DFT results

At the Meep, on r2SCAN level, NiIrO3 [R-3] shows a polarization extinction ratio (PER) of the wire grid at 193 nm of 24.2 dB and a 193 nm transmittance as a wire-grid polarizer of 33 %.
At the Meep, on r2SCAN+U with the gap of HSE06 level, Fe19Si12O48 [P-1] shows a polarization extinction ratio (PER) of the wire grid at 193 nm of 11.4 dB and a 193 nm transmittance as a wire-grid polarizer of 48 %.
According to Meep, on r2SCAN, Fe6Ge5 [C2/m] has a polarization extinction ratio (PER) of the wire grid at 193 nm of 22.6 dB and a 193 nm transmittance as a wire-grid polarizer of 35 %.
At the Meep, on r2SCAN level, Sr2NiO4 [Fd-3m] shows a polarization extinction ratio (PER) of the wire grid at 193 nm of 5.7 dB and a 193 nm transmittance as a wire-grid polarizer of 59 %.
According to Meep, on r2SCAN with the gap of HSE06, K8Ba4Y4Se11SI3Br [P2_1/m] (gap: HSE06, wavelength: 193, period: 100, width: 28, height: 150) has a polarization extinction ratio (PER) of the wire grid at 193 nm of 46.8 dB and a 193 nm transmittance as a wire-grid polarizer of 33 %.